Calculated properties

With r2SCAN+rVV10, we obtain for Cu2 I6 In1 Na1 in C2, monoclinic a volumetric mass density of 5.18 g/cm^3, a formation energy ΔEcp relative to the most competing phases of 41 meV per atom and a cohesive energy per atom of 2.63 eV per atom.

Calculations on Mo1 P1 Zr1 in P-62m, hexagonal with r²SCAN yield a volumetric mass density of 7.57 g/cm^3, a formation energy ΔEcp relative to the most competing phases of -35 meV per atom, a cohesive energy per atom of 5.98 eV per atom and a DOS at EF of 0.38 per eV per atom.

Calculations on KBiS2 (potassium bismuth disulfide) in C2/c, monoclinic with r2SCAN+rVV10 yield a volumetric mass density of 4.48 g/cm^3, a formation energy ΔEcp relative to the most competing phases of 52 meV per atom and a cohesive energy per atom of 3.31 eV per atom.

When CuTe (Pmmn) is measured, the density is 7.1 g/cm³ (vulcanite, calculated from X-ray cell). Calculations on vulcanite (cupric telluride) with LDA yield a volumetric mass density of 7.50 g/cm^3 and a DOS at EF of 0.35 per eV per atom.